Task: estimate the PET-OMat-S (machine-learned potential) result for monoclinic CdHgZn2Te4 (space group No. 8).
Answer: volume 33.0 Å³ per atom

Q: What does r2SCAN+rVV10 give for tetragonal Cd5TeS4 (space group No. 119)?
A: The Pugh's ratio B/G is 3.86, the vl is 3.92 km/s, the shear wave velocity is 1.72 km/s, the average acoustic velocity is 1.94 km/s, the Debye temp. is 193 K and the amorphous limit of the lattice thermal conductivity is 0.46 W/(m K).

Task: estimate the r2SCAN+rVV10 result for monoclinic Ca4BiAsBr2 (space group No. 10).
Answer: calculated direct band gap with SOC 0.77 eV

Q: What does r2SCAN+U give for trigonal TbCrTeO6 (space group No. 163)?
A: The absolute local spin moment on Cr with SOC included and 4f moments omitted is 2.42 μ_B.

Task: estimate the PBE0 result for a C atom occupying a Si lattice site complexed with a C atom occupying a Si lattice site (CSi–CSi) in β-Si3N4.
Answer: (1+/0) charge transition level above the VBM 1.70 eV and (0/2−) charge transition level above the VBM 3.58 eV

Task: estimate the HSE result for rhombohedral MgB9N (space group No. 166).
Answer: calculated minimum direct energy gap 2.43 eV and calculated E_gap with SO coupling 2.37 eV

Q: What does r2SCAN+SOC give for monoclinic Sr(XeF2)3(PF6)2 (space group No. 12)?
A: The hole-band spin splitting is 0.00 meV, the valence-band spin-splitting coefficient α is 0.00 eV Å, the conduction-band spin splitting Δc is 0.00 meV and the conduction-band spin-splitting coefficient α is 0.00 eV Å.

Task: estimate the GGA-PBEsol result for orthorhombic LuO3 (space group No. 63) (-1% isotropic strain within the (001) plane) (remark: without LO-TO splitting).
Answer: highest optical phonon frequency at Γ 1177 cm-1